LaO16V4Y3 in C222 | HSE06 | calculated band gap: 4.51 eV
CsMg3P3Zn in Pmm2 | r2SCAN | average atomic basin volume of cesium from Bader analysis: 38.7 Å3 | average atomic basin volume of magnesium from Bader analysis: 6.4 Å3 | average atomic basin volume of zinc from Bader analysis: 16.6 Å3 | average atomic basin volume of phosphorus from Bader analysis: 39.7 Å3
Li2PtH2 in Immm, electrons | HSE06 + SOC | 300 K Seebeck coefficient when doped to 1e+18 carriers per cubic centimeter: 5 μV K⁻¹ | 300 K Seebeck coefficient when doped to 1e+19 carriers per cubic centimeter: 6 μV K⁻¹ | 300 K Seebeck coefficient when doped to 1e+20 carriers per cubic centimeter: 6 μV K⁻¹ | 300 K Seebeck coefficient when doped to 1e+21 carriers per cubic centimeter: 11 μV K⁻¹
Sc4GeTe2S in P2/m | r2SCAN | B0: 77 GPa
As2PtSr in P2/m | r2SCAN | magnitude of CQ(As): 137 MHz | frequency of the uppermost As NQR line: 69.0 MHz
FeHf2PtSb2 in I-42d | r2SCAN | mean phonon frequency ⟨ω⟩ for Hf atoms: 132 cm⁻¹ | mean phonon frequency ⟨ω⟩ for Fe atoms: 238 cm⁻¹ | mean phonon frequency ⟨ω⟩ for Pt atoms: 125 cm⁻¹ | mean phonon frequency ⟨ω⟩ for Sb atoms: 157 cm⁻¹
C4H16Cl2N2O10 in P21/c | r2SCAN+rVV10 | m* of holes at 13° from the normal to (100): 35 m₀ | hole effective mass along b: 47 m₀
O'3-NaNiO2 in C2/m, start: r²SCAN | spin-polarised G₀W₀@r2SCAN | r²SCAN-based G₀W₀ offset of the lowest unoccupied d level above the conduction band edge: 0.00 eV
LaIn2Sb2 in Cmcm | r2SCAN+rVV10 | abs. cross section per particle volume (small sphere in water, 400–700 nm): 12 μm²/μm³ | abs. cross section per particle volume (small sphere in water, 700–1350 nm): 3.7 μm²/μm³
tetragonal InGaP2(100) [zincblende (110)] deposited on rhombohedral AlF3(10-14) | r2SCAN+rVV10 with HSE06 band edges | ΔEv (InGaP2 relative to AlF3): 6.53 eV | ΔEc (InGaP2 relative to AlF3): -2.44 eV
Au14MnZn in Amm2 | r2SCAN | heat of formation: -0.06 eV/atom
LaPtSi2 in Cmcm | r2SCAN | La 5d electron count per atom (filled states): 2.3 | occupied La 5d band center relative to the Fermi level: -2.73 eV | La 4f electron count per atom (filled states): 0.2 | occupied La 4f band center relative to the Fermi level: -1.96 eV | Pt 5d electron count per atom (filled states): 8.9 | occupied Pt 5d band center relative to the Fermi level: -4.50 eV